V2Re2C3 [C2/m, #12] by PET-OMat-S (machine-learned potential) → unit cell volume 144.3 Å³, number of formula units Z 2, volume per atom 10.31 Å³
LiInO2 [P63/mmc, #194] by GGA-PBEsol → volume of the unit cell (8 atoms) 108.0 Å³
Mg2CdS3 [Cc] by r2SCAN+rVV10 → cell volume V 557.0 Å³, number of atoms in the cell 24
BeAlBO4 [Pnma] by r²SCAN → unit cell volume (28 atoms) 205.5 Å³
Nb3AlN2 [P63/mmc] by HSE06 → conventional cell volume (Z = 2) 155.1 Å³, volume per atom 12.93 Å³
CeCo6Ni6B6 [R-3m, #166] by r²SCAN → volume of the unit cell (hexagonal axes, 57 atoms) 560.9 Å³, volume per atom 9.840 Å³
ZrGeO4 [I41/amd, #141] by SevenNet-l3i5+D3(BJ) (machine-learned potential) → unit-cell volume (24 atoms) 288.2 Å³
W6Ni7 [R-3m] by GGA-PBEsol → cell volume (hexagonal axes, 39 atoms) 490.1 Å³, volume per atom 12.57 Å³